Computed values

the study of a defect in HSE06 (with r²SCAN's lattice and size correction) gives a molybdenum dopant on a tin site in Ca₆SnO₈ [Fm3̄m, No. 225] a donor ionisation energy EC − ED calculated with HSE06 of 1.64 eV, a HSE06 defect acceptor level above the VBM of 4.10 eV and a distance of the deepest charge transition level from the closer band edge, calculated with HSE06 of 2.37 eV.